Calculated properties

magnesium hafnium nitride (MgHf2N3) (P63/mmc) / r²SCAN / ratio of the two largest principal plasma energies (smaller/larger) 1 / solar absorptance of a flat surface 61 % / −ε′/ε″ (555 nm) 0.00 / reflectance at 555 nm 12 % / difference in reflectivity between polarization directions at a wavelength of 555 nm 6 points
La-Ni-Rh compound LaNi4Rh (Cmmm) / r²SCAN / ratio of the two largest principal plasma energies (smaller/larger) 0.90 / solar absorptance of a flat surface 37 % / visible light transmission (VLT) at 10 nm film thickness 19 % / −ε′/ε″ (633 nm) 0.20 / reflectance at 633 nm 63 % / difference in reflectivity between polarization directions at a wavelength of 633 nm 2 points